First-principles data

crystal	symmetry	method	calculated E_g (insulating spin channel) [eV]
Ba₂SrNbO₆	P2₁/c	r2SCAN	4.35
LiPu₃Br₈	R-3m	r2SCAN+rVV10	4.87
Ra₂MgPtO₆	Fm-3m	r2SCAN	2.33
NaEuVO4	Cmcm	r2SCAN	4.24
RuV₃S₆	P-1	r2SCAN	0.31
K₂BaAcF₈	I-4m2	r2SCAN	7.81
Sr₅Ca₃MnFe₇O₂₄	Cm	r2SCAN+U	1.15
RbNa2(O2)2	P1	r2SCAN	3.94
Li₂CoCr₂O₆	C2/m	r2SCAN+U	3.37
Eu₃CrO₆	Cmc2₁	r2SCAN	4.06